Computed values

compound & space group & theory & result \\
\hline
bismuth indate (BiInO3) & Pcca, no. 54 & HSE06 hybrid DFT & calculated minimum vertical gap between the valence and conduction bands 2.57 eV; calculated energy gap including spin-orbit interaction 2.45 eV; density 7.79 g/cm3; formation energy with respect to competing phases 60 meV/atom \\
Ba-Y-Au compound BaY4Au5 & P4/mmm, no. 123 & r2SCAN meta-GGA & shortest Y–Au distance 3.00 Å; shortest Ba–Au distance 3.50 Å \\
Sr2Au4GeSb3 & P-4m2 & r²SCAN+rVV10 & density of states at the Fermi energy including spin-orbit interaction 0.34 per eV per atom \\
CaV5O7 & P21/c & r²SCAN+U & DOS effective mass md* of the conduction band 11 m_0; conduction band effective density of states Nc at 300 K 8.6e+20 per cm³; CB1–CB2 separation within the CBM spin channel 0.00 eV; hole effective mass mp* 4.5 m_0; hole DOS mass mdh 12 m_0; Nv at 300 K 1.1e+21 per cm³ \\